Simulation summary

* cadmium scandium sulfide CdSc2S4 (Fd-3m, no. 227): DFT (r2SCAN) total (electronic + ionic) dielectric constant 15
* Zn3TeSe2 (Cc): DFT (r2SCAN) atomic volume 25 Å^3/atom
* Np2AsN2 (P-3m1, no. 164): DFT (r2SCAN) 450 nm reflectance 43 %, 550 nm reflectance 46 %, 633 nm reflectance 45 %, 650 nm reflectance 44 %
* NaCl(110) grown on InGaP2(112) [zincblende (110)], coincidence cell 3: r2SCAN+rVV10 with HSE06 band edges Ev(NaCl) - Ev(InGaP2) -3.56 eV, Ec(NaCl) - Ec(InGaP2) 1.35 eV
* chalcopyrite AgInS2 (I-42d): PBE0 theoretical Eg (direct) 2.17 eV; vs expt.: band gap = 1.9 eV (chalcopyrite, 298 K, low-temperature form)
* ordered AgInSe0.5S1.5 (C2, no. 5): r2SCAN+rVV10 and r2SCAN largest longitudinal piezoelectric stress constant 0.41 C/m², effective d33 along the optimum direction 10.8 pC/N, largest shear piezoelectric modulus d 23.8 pC/N, unsigned hydrostatic piezo coefficient dh 0.3 pC/N, maximum longitudinal piezoelectric voltage coefficient g33* 113 mV m/N, maximum piezoelectric coupling k² for the thickness mode 2.1 %
* Ga5InTe3Se3 (Cm, no. 8): M06-SX theoretical energy band gap 1.8 eV
* Ga2Al3P3Sb2 (R3m): hybrid DFT (HSE06) ΔHf -0.4 eV atom⁻¹
* MgCdSeS (P3m1), electrons: HSE06 with spin–orbit coupling thermoelectric power at 900 K and a carrier density of 1e+18 cm⁻³ -425 uV/K, thermoelectric power at 900 K and a carrier density of 1e+19 cm⁻³ -234 uV/K, thermoelectric power at 900 K and a carrier density of 1e+20 cm⁻³ -84 uV/K
* Zr3O (R32): DFT (r2SCAN) Fermi-level density of states 0.37 per eV per atom
* indium tin oxide In4Sn3O12 (P1, no. 1): DFT (r2SCAN) (remark: signs depend on the cell's orientation) linear electro-optic coefficient r52 0.13 pm/V, linear electro-optic coefficient r12 0.12 pm/V, linear electro-optic coefficient r62 -0.11 pm/V, linear electro-optic coefficient r23 -0.11 pm/V, linear electro-optic coefficient r22 -0.11 pm/V, linear electro-optic coefficient r63 0.10 pm/V
* BaCaMg10 (Pmmm): DFT (r2SCAN) Fermi-level density of states 0.58 per eV per atom